## lutetium copper oxide Lu2CuO4 (I4/mmm, no. 139)
r2SCAN shifted to the HSE06 gap results
absorption threshold for vertical transitions at α = 1 μm⁻¹: 3.47 eV
computed absorption edge offset above Eg: 0.82 eV
absorption threshold for vertical transitions at α = 10 μm⁻¹: 3.51 eV
direct absorption coefficient at 589 nm: 0.00 per μm
ideal solar conversion efficiency of a 0.5 micron thick PV cell without phonon-assisted absorption: 1.2 %

## tin molybdenum fluoride SnMoF6 (P-1, no. 2)
r2SCAN+U results
mean Bader effective charge QB of Sn: 1.74 e
mean Bader effective charge QB of Mo: 2.64 e
mean Bader effective charge QB of F: -0.73 e

## zirconium tantalum carbide Zr4TaC4 (I4/m, no. 87)
r2SCAN results
theoretical density: 7.81 g/cm^3
energy relative to competing phases: 73 meV/atom
atomisation energy per atom: 7.66 eV atom⁻¹
electronic density of states at the Fermi level N(EF): 0.44 per eV per atom

## intermetallic YSc2Zn2 (P4/mbm, no. 127)
r2SCAN results
interband ε2 at 3 eV: 7.3
interband ε2 at 5 eV: 6.8

## Zr3FeIr2 (Cmmm)
r2SCAN results
Fermi-level density of states g(EF) in the presence of SOC: 0.64 per eV per atom
atomisation energy per atom including spin-orbit effects: 6.34 eV atom⁻¹

## NpO2I (P21/m)
r2SCAN+rVV10 shifted to the HSE06 gap results
long-wavelength refractive index: 2.57
ε_inf: 6.63
refractive index n (λ = 589 nm): 3.25
long-wavelength birefringence: 0.335
refractive-index anisotropy at 589 nm: 1.154
absorption threshold for vertical transitions at α = 1 μm⁻¹: 1.40 eV

## thallium cobalt gallium fluoride TlCoGaF6 (C2, no. 5)
HSE06 results
max abs(m) in Co atomic spheres: 2.66 μB

## Y2PTe (P63/mmc, no. 194), Y-site Sc (Sc_Y), 1/16 substitution
OFR2 results
remark: doubtful: it includes the strain energy of another functional's geometry
ΔE_sub: 0.54 eV

## CdPo (cadmium polonide) (F-43m, no. 216), (211) slab
r2SCAN+rVV10 results
surface formation energy: 0.41 J/m²

## Pbam PbZrO3(001) on F-43m ScNiSb(100)
r2SCAN+rVV10 results
ideal work of separation: 1.84 J/m²
minimum interfacial distance: 1.86 Å
interfacial dipole energy: -1.47 eV

## magnesium ruthenium phosphide Mg3Ru5P4 (Pm, no. 6)
r2SCAN results
mean atomic volume: 14.1 Å³ per atom

## intermetallic MgTiIrAl (F-43m, no. 216), at T = 300 K
r2SCAN results
frequency at 50% cumulative lattice thermal conductivity for 100 nm grains: 86 cm^-1
frequency at 90% cumulative lattice thermal conductivity for 100 nm grains: 245 cm^-1

## thallium mercury technetium chloride Tl2HgTcCl8 (P-1, no. 2)
r2SCAN+rVV10 results
Tl 6s PDOS per atom integrated over occupied states: 2.0
mean energy of the filled thallium 6s states measured from the valence band edge: -2.93 eV
Tl 6p PDOS per atom integrated over occupied states: 0.8
Hg 5d PDOS per atom integrated over occupied states: 9.9
mean energy of the filled mercury 5d states measured from the valence band edge: -6.14 eV
Tc 4d PDOS per atom integrated over occupied states: 5.1

## Dion–Jacobson CsBiNb2O7
r2SCAN results
incompressibility: 63 GPa

## In3Sn3Bi (P-1)
r2SCAN results
Fermi-level density of states g(EF) in the presence of SOC: 0.46 per eV per atom

## Nd(SeO3)Cl (Pnma, no. 62)
r2SCAN results
CBM effective mass: 2.70 mₑ

## calcium manganese oxide Ca2Mn3O8 (C2/m, no. 12)
r2SCAN+U results
C11: 222 GPa
C12: 74.9 GPa
C13: 99.3 GPa
C22: 258 GPa
C23: 112 GPa
C33: 251 GPa

## intermetallic PtGa (P63/mmc, no. 194)
r2SCAN results
dNN(Pt–Ga): 2.57 Å

## intermetallic Sc3NiIr2 (P4/mmm, no. 123)
r2SCAN results
Sc 3d PDOS per atom integrated over occupied states: 1.9
EF-referenced center of mass of the occupied Sc 3d partial DOS: -2.74 eV
Ni 3d PDOS per atom integrated over occupied states: 8.9
EF-referenced center of mass of the occupied Ni 3d partial DOS: -2.05 eV
Ir 5d PDOS per atom integrated over occupied states: 8.1
EF-referenced center of mass of the occupied Ir 5d partial DOS: -3.11 eV

## Ga4Al2N5P (Cm, no. 8), at 6 GPa
LAK results
energy at which optical absorption first reaches 10 per micrometre: 4.232 eV
power reflection coefficient at 589 nm: 17.41 %
refractive index n (λ = 589 nm): 2.432
imaginary part of the refractive index at 589 nm: 0.006
refractive index n (λ = 193 nm): 2.937
imaginary part of the refractive index at 193 nm: 1.162

## Cd2SnGeAs4 (I-4, no. 82)
HSE06 + SOC results
smallest eigenvalue of the electron effective-mass tensor: 0.031 mₑ
largest principal electron effective mass: 0.040 mₑ
density of states effective mass for electrons: 0.032 mₑ
electron effective density of states (Nc) at 300 K: 1.4e+17 cm⁻³
effective hole mass: 0.30 mₑ
mh* in the lightest direction: 0.20 mₑ

## BaTiSi3O9(0001)/hexagonal MoTe2(0001) junction
r2SCAN+rVV10 results
minimum interfacial distance: 3.07 Å
interfacial dipole energy: -0.137 eV

## Al11O15N(110) surface (P1, no. 1)
r2SCAN+rVV10 results
remark: may be polar
surface formation energy: 1.97 J/m²

## lithium palladium chloride LiPdCl4 (P-1, no. 2)
HSE06 results
computed smallest direct gap: 1.96 eV